First-principles data

HSE06 predicts that C8H8N2O2 (space group P-1, triclinic) has a calculated VBM–CBM gap of 3.94 eV. HSE06 gives AlVFe2 (space group P4/mmm, tetragonal) a calculated VBM–CBM gap of 0.00 eV. HSE06 predicts that Sn3Te5Se (space group R3, rhombohedral) has a calculated VBM–CBM gap of 0.00 eV. HSE06 gives HgCuAgGeSe4 (space group I-4, tetragonal) a calculated VBM–CBM gap of 0.42 eV. r²SCAN gives BAsO3 (space group Fdd2) a calculated VBM–CBM gap of 4.45 eV. HSE06 gives Ti2SnS3Se3 (space group P3m1) (-1.5% uniaxial strain along [1-100]) a calculated VBM–CBM gap of 0.00 eV. HSE06 gives Li3RhH6 (space group Pnma) a calculated VBM–CBM gap of 3.51 eV. HSE06 gives Zn4Au4CdMgBa2 (space group C2/m, monoclinic) a calculated VBM–CBM gap of 0.00 eV. r²SCAN predicts that TcMoW2TaO15 (space group P-1, triclinic) has a calculated VBM–CBM gap of 1.82 eV. HSE06 predicts that LiRbO (space group Pnma, orthorhombic) has a calculated VBM–CBM gap of 3.85 eV. HSE06 predicts that TaH6C2O2Br3 (space group P-1, triclinic) has a calculated VBM–CBM gap of 3.57 eV. HSE06 gives a (001) film of MoNb2Ti4 (film thickness ca. 12 Å, Miller–Bravais indices {11-20} in the hexagonal parent, V substitution at the outermost Nb positions) a calculated VBM–CBM gap of 0.00 eV. HSE06 predicts that ZnSrBaS3 (space group Pnma, orthorhombic) has a calculated VBM–CBM gap of 3.12 eV. HSE06 predicts that CsRbIn2Cl4 (space group P2/m) has a calculated VBM–CBM gap of 3.30 eV. PBEsol predicts that PbCs2Te2 (space group Ibam, orthorhombic) has a calculated VBM–CBM gap of 1.59 eV. HSE06 predicts that Ca2SrBaSb2O (space group I4mm, tetragonal) has a calculated VBM–CBM gap of 1.26 eV. TPSSh predicts that chromium selenide bromide (CrSeBr) (space group C2/m, monoclinic) (lattice parameters set to CrTeBr values) has a calculated VBM–CBM gap of 1.63 eV. EV93 gives Ni6PdCoGe4 (space group P4mm, tetragonal) ((1+1) SL) a calculated VBM–CBM gap of 0.00 eV. HISS gives a sheet of SnGeS2Se2 (space group P2_1/m, monoclinic) (1L) a calculated VBM–CBM gap of 1.36 eV. HSE06 gives ErCsSe2 (space group R-3m, rhombohedral) (remark: 4f levels left out) a calculated VBM–CBM gap of 2.57 eV. HSEsol gives the (11-20) surface of Hg2Ca (space group P6/mmm, hexagonal) (12.2 Å thick layer) a calculated VBM–CBM gap of 0.00 eV. HSEsol predicts that SrCa2Ga4 (space group Immm) (+3.6% biaxial strain in the (001) plane) has a calculated VBM–CBM gap of 0.00 eV. HSE06 predicts that Ga3InSe4 (space group P6_3mc, hexagonal) has a calculated VBM–CBM gap of 1.55 eV. HSE12s predicts that Al3Ti2W (space group Amm2, orthorhombic) has a calculated VBM–CBM gap of 0.00 eV.